Q: What does r²SCAN give for Au2 Pd3 Sn2 in C2/m?
A: The conventional cell volume (14 atoms) is 245.3 Å³.

Task: estimate the MS0 result for Al4 Ge1 Sb2 Te1 in I-42m.
Answer: conventional cell volume (Z = 2) 453.2 Å³

Task: estimate the GGA-PBEsol result for InGaSe2 in I222.
Answer: conventional cell volume 388.8 Å³ and number of atoms in the cell 16

Task: estimate the PBE+D3 result for Mg3Al2Si3O12 in Ia-3d.
Answer: conventional cell volume (160 atoms) 1514 Å³ and volume per atom 9.460 Å³

Task: estimate the GFN1-xTB (tight binding) result for In5P4As in R3m.
Answer: conventional cell volume (hexagonal axes) 806.0 Å³ and number of formula units Z 3

Task: estimate the r²SCAN result for Cr1 F6 W1 in Fm-3m.
Answer: conventional cell volume 490.6 Å³, number of atoms in the cell 32 and volume per atom 15.33 Å³

Q: What does r²SCAN give for ScGaHfO5 in I4/mmm?
A: The conventional cell volume is 426.9 Å³, the number of atoms in the cell is 32 and the volume per atom is 13.34 Å³.

Task: estimate the LAK result for As1 Ba2 Cs2 P1 in P4mm.
Answer: conventional cell volume 271.8 Å³ and number of formula units Z 1